First-principles data

Zr2Sb2S (I4/mmm); DFT (PBEsol); volume of the conventional unit cell (Z = 2) 357.8 Å³
NaTi2Ta2N5 (C2/m, monoclinic); DFT (PBEsol); volume of the conventional unit cell 202.2 Å³; number of formula units Z 2
Nb6AlGa (Pm-3, cubic); DFT-LDA; volume of the conventional unit cell (8 atoms) 131.7 Å³
Ti2Pd3Pt3 (R-3m, rhombohedral); r2SCAN meta-GGA; volume of the conventional unit cell (hexagonal axes) 357.6 Å³; number of atoms in the cell 24
K2BaSbH (P4/mmm, tetragonal); r2SCAN+rVV10; volume of the conventional unit cell 153.2 Å³; number of atoms in the cell 5; volume per atom 30.65 Å³
infinite-layer CaCuO2; DFT (PBE); volume of the conventional unit cell (4 atoms) 48.37 Å³
MgCdSe2 (I-42d); HISS+SOC; volume of the conventional unit cell 436.2 Å³; number of atoms in the cell 16; volume per atom 27.26 Å³
Mg3HgTe4 (P-43m, cubic); r2SCAN meta-GGA; volume of the conventional unit cell 273.6 Å³; number of atoms in the cell 8
Sc2AsPS8 (P1, triclinic); HSE06+D3; volume of the conventional unit cell (Z = 1) 276.2 Å³
LuRu2GeSi (I4mm, tetragonal); SevenNet-0 (machine-learned potential); volume of the conventional unit cell 170.7 Å³; number of formula units Z 2
SiGeO4 (P1, triclinic); DFT (PBEsol); volume of the conventional unit cell 237.6 Å³; number of atoms in the cell 18
In2AlGaN4 (P3m1, trigonal); GFN1-xTB (tight binding); volume of the conventional unit cell 119.3 Å³; number of atoms in the cell 8